First-principles data

the Pt3Sn2(101) surface (Pnma, orthorhombic) was studied in r2SCAN, where its work function equals 4.7 eV. the HfTiMnNiSi2(100) surface (P21/m, monoclinic) was studied in r2SCAN+rVV10, where its work function equals 3.3 eV. Within r2SCAN, the La2CoIrO6(100) surface (P21/c, monoclinic) is found to have a work function of 3.4 eV. Within PBEsol, the AcCuSb2(114) surface (I4/mmm, tetragonal) is found to have a work function of 4.0 eV.